First-principles data

tetragonal AgGaS2 | PBEsol | elastic tensor component C44: 26.94 GPa | Hill-averaged Poisson ratio: 0.363 | isotropic aggregate VP: 4.606 km s⁻¹ | vt (polycrystal): 2.137 km s⁻¹ | ΘD (elastic): 260.0 K [measured: C44 = 24.1 GPa (tetragonal, single crystal, 298 K), Poisson's ratio = 0.37, Debye temperature = 255 K (T → 0 K)]